RuOCl2 [Immm] | r²SCAN+rVV10 | heat capacity at 50 K and constant volume: 14.4 J/(mol K) | heat capacity at 100 K and constant volume: 40.4 J/(mol K) | heat capacity at 200 K and constant volume: 70.8 J/(mol K) | heat capacity at 298 K and constant volume: 83.2 J/(mol K) | heat capacity at 600 K and constant volume: 94.4 J/(mol K) | heat capacity at 1000 K and constant volume: 97.6 J/(mol K)
FeSr3N3 [Cmcm] | r2SCAN | heat capacity at 50 K and constant volume: 35.0 J/(mol K) | heat capacity at 100 K and constant volume: 83.3 J/(mol K) | heat capacity at 200 K and constant volume: 129.5 J/(mol K) | heat capacity at 298 K and constant volume: 149.1 J/(mol K) | heat capacity at 600 K and constant volume: 166.6 J/(mol K) | heat capacity at 1000 K and constant volume: 171.5 J/(mol K)
NaHSO4 [P21/c] | r2SCAN | heat capacity at 50 K and constant volume: 25.9 J/(mol K) | heat capacity at 100 K and constant volume: 53.9 J/(mol K) | heat capacity at 200 K and constant volume: 84.7 J/(mol K) | heat capacity at 298 K and constant volume: 105.7 J/(mol K) | heat capacity at 600 K and constant volume: 140.0 J/(mol K) | heat capacity at 1000 K and constant volume: 156.8 J/(mol K)
Fe(SeO3)F [P21/c] | r²SCAN+U | heat capacity at 50 K and constant volume: 18.6 J/(mol K) | heat capacity at 100 K and constant volume: 50.4 J/(mol K) | heat capacity at 200 K and constant volume: 93.0 J/(mol K) | heat capacity at 298 K and constant volume: 115.2 J/(mol K) | heat capacity at 600 K and constant volume: 138.6 J/(mol K) | heat capacity at 1000 K and constant volume: 145.2 J/(mol K)
CdAg2SiSe4 [I-42m] | r²SCAN+rVV10 | heat capacity at 50 K and constant volume: 84.8 J/(mol K) | heat capacity at 100 K and constant volume: 138.4 J/(mol K) | heat capacity at 200 K and constant volume: 176.0 J/(mol K) | heat capacity at 298 K and constant volume: 187.2 J/(mol K) | heat capacity at 600 K and constant volume: 196.0 J/(mol K) | heat capacity at 1000 K and constant volume: 198.4 J/(mol K)
Ga3PSe3 [Pmn21] | r2SCAN | heat capacity at 50 K and constant volume: 52.5 J/(mol K) | heat capacity at 100 K and constant volume: 102.9 J/(mol K) | heat capacity at 200 K and constant volume: 147.0 J/(mol K) | heat capacity at 298 K and constant volume: 161.0 J/(mol K) | heat capacity at 600 K and constant volume: 170.8 J/(mol K) | heat capacity at 1000 K and constant volume: 173.6 J/(mol K)
VLiRb2Cl6 [C2/m] | r²SCAN+U | heat capacity at 50 K and constant volume: 100 J/(mol K) | heat capacity at 100 K and constant volume: 170 J/(mol K) | heat capacity at 200 K and constant volume: 221 J/(mol K) | heat capacity at 298 K and constant volume: 236 J/(mol K) | heat capacity at 600 K and constant volume: 246 J/(mol K) | heat capacity at 1000 K and constant volume: 248 J/(mol K)
AuGaSe2 [I-42m] | r²SCAN+rVV10 | heat capacity at 50 K and constant volume: 42.0 J/(mol K) | heat capacity at 100 K and constant volume: 70.8 J/(mol K) | heat capacity at 200 K and constant volume: 90.0 J/(mol K) | heat capacity at 298 K and constant volume: 95.2 J/(mol K) | heat capacity at 600 K and constant volume: 98.4 J/(mol K) | heat capacity at 1000 K and constant volume: 99.2 J/(mol K)